{"compound": "HgAl2Sb2Te", "space_group": "Imm2", "method": "HSE06 with spin-orbit coupling", "share of the conduction edge's spins on one axis in HSE06 [%]": 68, "spin splitting at the conduction edge in HSE06 [meV]": 7, "band gap with spin-orbit coupling in HSE06 [eV]": 1.25, "share of the valence edge's spins on one axis in HSE06 [%]": 98, "spin splitting at the valence edge in HSE06 [meV]": 10, "split-off energy of the valence edge in HSE06 [eV]": 0.778}